cubic CoTi₂ [Fm3̄m, No. 225]; optB88-vdW; unit-cell volume (Z = 4): 192.8 Å³; volume per atom: 16.07 Å³